Computed values

tetragonal Ni5 Zn4 (I4/mmm, No. 139) / r2SCAN meta-GGA / states at the Fermi level 0.56 per eV per atom
orthorhombic B6 Nd1 Ni12 (Cmc21, No. 36) / r2SCAN meta-GGA / states at the Fermi level 0.45 per eV per atom